With DFT (r2SCAN), we obtain for FeMnAl2 (space group P4/mmm) a density of states within about 0.4 eV of the Fermi energy of 0.565 states/eV per atom, a spin polarisation in the vicinity of the Fermi level of -35.78 % and a maximum local spin moment of 2.970 μ_B.
With r²SCAN+rVV10, we obtain for tetragonal AgAlBr₄ (space group P4̄2c, No. 112) an energy separation ΔE to the next valence band of 0.04 eV.
Calculations on hexagonal La₂AuAl₃ (space group P6₃/mmc, No. 194) with DFT (r2SCAN) (remark: metallic, and in good metals electrons carry most of the heat) yield a K/G of 1.76, a longitudinal sound velocity of 4.49 km/s, a v_t of 2.55 km/s, an average sound speed v_avg of 2.84 km/s, a θ_D of 302 K and a theoretical minimum κ_L of 0.68 W/mK.
Calculations on Fe2Pt3Co7 (space group C2/m) with hybrid DFT (HSE06) yield a V/N of 13.1 Å^3/atom.
Calculations on Fm-3m Ag(100) on I-42d AgInTe2(001) with r²SCAN+rVV10 yield a shortest interatomic distance across the interface of 2.74 Å and an interface dipole (ID) of -1.21 eV.
Calculations on non-crystalline Si (2.262 g/cm3) with r²SCAN+rVV10 (remark: a learned potential made the glass) yield a harmonic specific heat at 500 K of 0.821 kJ/(kg K) and a harmonic specific heat at 600 K of 0.841 kJ/(kg K).
With DFT-PBEsol, we obtain for tetragonal CaBi₂Ta₂O₉ (space group I4/mmm, No. 139) a formation enthalpy of -2.44 eV/atom.
With r²SCAN with spin–orbit coupling, we obtain for monoclinic K₄Sr₂SiP₄ (space group Cc, No. 9) a valence-band spin splitting of 0.00 meV and a spin splitting of the conduction band of 0.00 meV.
Calculations on CsPbPdCl6 (space group C2) with r²SCAN+rVV10 yield a theoretical minimum direct energy gap of 1.04 eV and a theoretical E_g (with SOC) of 0.98 eV.
Calculations on orthorhombic Tb₃Zn₁₁ (space group Immm, No. 71) with DFT (r2SCAN) yield a 44 component of the elastic stiffness tensor in Voigt notation of 56.7 GPa, a 55 component of the elastic stiffness tensor in Voigt notation of 38.8 GPa and a 66 component of the elastic stiffness tensor in Voigt notation of 56.9 GPa.
With r²SCAN+rVV10 with HSE06 band edges, we obtain for a Li dopant on a Be site (Li(Be)) in α-BeI₂ (remark: further charges may be stable) a number of singly occupied orbitals in the 0 charge state of 1 and a number of singly occupied orbitals in the -1 charge state of 0.00.
With DFT (r2SCAN), we obtain for orthorhombic LaIr₂Si (space group Cmcm, No. 63) a zz component of the La electric-field-gradient tensor in its principal axis system of -4.96 ×10²¹ V/m², a magnitude of C_Q(La) of 24.7 MHz, a highest-frequency La NQR line of 5.28 MHz, a zz component of the Si electric-field-gradient tensor in its principal axis system of -2.01 ×10²¹ V/m² and an asymmetry parameter of the electric field gradient at Si of 0.17.
Calculations on ScCrV2O6 (space group P1) with r²SCAN+U yield an occupation n_2p per O atom of 5.0 and a barycentre of the filled part of the O 2p band referenced to the valence band edge E_v of -4.31 eV.
Calculations on monoclinic Cs₂Cu(SeO₃)₂ (space group C2/m, No. 12) with DFT (r2SCAN) yield a formation enthalpy of -1.21 eV/atom.
Calculations on monoclinic Ba₆S₅ (space group C2/m, No. 12) with r²SCAN+rVV10 yield a d ln μ/d ln V of the magnetic moment μ of -1.01 and a bulk modulus of 36.1 GPa.
With r²SCAN with spin–orbit coupling, we obtain for tetragonal GeS₂ (space group P4₂/nmc, No. 137) a thermoelectric power of the undoped crystal at 900 K of -472 μV K⁻¹.